DFT results

Crystal	Space group	Method	Result
tetragonal Li2Co2O3	P43212	PBE+U	conventional cell volume 295.7 Å³; number of atoms in the cell 28; volume per atom 10.56 Å³
hexagonal SrY5P2S4	P63/mmc	r2SCAN	unit cell volume 543.6 Å³; number of formula units Z 2